First-principles data

r²SCAN gives the DyGa<sub>2</sub>Sn<sub>14</sub>(100) surface (F-43m) a surface energy per unit area of 0.54 J m-2.
r²SCAN predicts that the BFMg<sub>2</sub>O<sub>3</sub>(110) surface (Pnma) (terminated by a half layer of O<sub>2</sub>F<sub>2</sub> over Mg) has a surface energy per unit area of 1.05 J m-2.
BEEF-vdW gives the Al<sub>3</sub>Nb<sub>2</sub>Pt(10-10) surface (P6<sub>3</sub>/mmc) (13.5 Å thick film) (remark: doubtful: it includes the strain energy of another functional's geometry) a surface energy per unit area of 2.11 J m-2.
r2SCAN+rVV10 gives the (1 0 2) surface of GaFe₂W₂Sb (No. 122) (nonmagnetic calculation) a surface energy per unit area of 2.87 J m-2.
r2SCAN+rVV10 gives the BeI<sub>4</sub>Li<sub>2</sub>(100) surface (Pnma) a surface energy per unit area of 0.17 J m-2.
r2SCAN+U predicts that the (1-10) surface of NaCa3MgFeSi4O14 (P1) (remark: may be polar) has a surface energy per unit area of 1.00 J m-2.
MACE-MPA-0 (machine-learned potential) gives the Co<sub>3</sub>W(100) surface (Pmmn) (8.1 Å thick film) a surface energy per unit area of 2.66 J m-2.
r²SCAN predicts that the Bi<sub>5</sub>Nb<sub>2</sub>O<sub>54</sub>Ta<sub>15</sub>Ti<sub>2</sub>(20-1) surface (P1) has a surface energy per unit area of 0.84 J m-2.
r²SCAN gives the CdS<sub>2</sub>Zn(001) surface (P-4m2) (terminated by a half layer of Cd over S) a surface energy per unit area of 0.74 J m-2.
vdW-DF3-opt2 predicts that the AlMoNiTa(110) surface (F-43m) (6.5 Å thick film) (remark: doubtful: it includes the strain energy of another functional's geometry) has a surface energy per unit area of 2.35 J m-2.
r²SCAN gives the (112) surface of Y4Hf3O12 (P-1) (ending in O over O and 4 O) a surface energy per unit area of 0.98 J m-2.
r2SCAN+SOC gives the BaGa<sub>2</sub>InZn(100) surface (Imm2) (11.3 Å thick film) a surface energy per unit area of 0.74 J m-2.
r²SCAN predicts that the Co<sub>4</sub>Mn<sub>3</sub>V(100) surface (Im-3m) has a surface energy per unit area of 2.61 J m-2.
r²SCAN predicts that the HfMnSi<sub>2</sub>(010) surface (Pbam) has a surface energy per unit area of 2.11 J m-2.
HSE06 gives the (10-10) surface of Ca3ZnAl3Sn2 (P-62m) (6.3 Å film) (remark: doubtful: it includes the strain energy of another functional's geometry) a surface energy per unit area of 0.86 J m-2.
r²SCAN gives the Cu<sub>2</sub>In<sub>2</sub>MgS<sub>5</sub>(312) surface (Cm) a surface energy per unit area of 0.56 J m-2.
r²SCAN predicts that the (010) surface of In3AsS3 (Cm) (8.1 Å film) has a surface energy per unit area of 0.41 J m-2.
LDA predicts that the Pb<sub>4</sub>S<sub>3</sub>Se(010) surface (P2<sub>1</sub>/m) (10.5 Å thick film) (remark: doubtful: it includes the strain energy of another functional's geometry) has a surface energy per unit area of 0.50 J m-2.
r2SCAN+rVV10 gives the (120) surface of TlCd5O(OH)6F5 (P1) a surface energy per unit area of 0.76 J m-2.
r2SCAN+rVV10 gives the half-Heusler HfOsTe(110) surface a surface energy per unit area of 1.72 J m-2.
HSE06 gives the (100) surface of CaYAgS3 (P21/m) (21.9 Å film) a surface energy per unit area of 0.84 J m-2.
r²SCAN predicts that the Ga<sub>3</sub>Ti<sub>2</sub>(100) surface (P4/m) (21.7 Å thick film) has a surface energy per unit area of 1.66 J m-2.
SG4 gives the (100) surface of Zr2PdSi2 (Immm) (5.7 Å film) (remark: doubtful: it includes the strain energy of another functional's geometry) a surface energy per unit area of 2.38 J m-2.
GGA-PBEsol gives the BaHgKSb(110) surface (F-43m) (14.4 Å thick film) a surface energy per unit area of 0.38 J m-2.
r²SCAN predicts that the Sc<sub>2</sub>Y(20-1) surface (C2/m) (terminated by 2 Sc over Y) has a surface energy per unit area of 1.18 J m-2.
r2SCAN+rVV10 predicts that the (100) surface of monoclinic BaCO3 (P21/m) has a surface energy per unit area of 0.53 J m-2.
r2SCAN+rVV10 predicts that the (10-10) surface of TiVTe2 (P63/mmc) has a surface energy per unit area of 0.97 J m-2.
r2SCAN+rVV10 predicts that the AsGe<sub>2</sub>In(001) surface (I-42d) has a surface energy per unit area of 0.73 J m-2.
r²SCAN gives the F<sub>2</sub>Pb(110) surface (Fm-3m) (terminated by a half layer of F2Pb over F2Pb) a surface energy per unit area of 0.30 J m-2.
r2SCAN+U predicts that the orthorhombic O<sub>2</sub>W(101) surface (Pnma) has a surface energy per unit area of 1.67 J m-2.
r²SCAN predicts that the BaSb<sub>2</sub>Zn(101) surface (I4/mmm) has a surface energy per unit area of 0.47 J m-2.
r²SCAN predicts that the NdNiPt<sub>2</sub>Si(101) surface (P4mm) (non-spin-polarized) has a surface energy per unit area of 1.71 J m-2.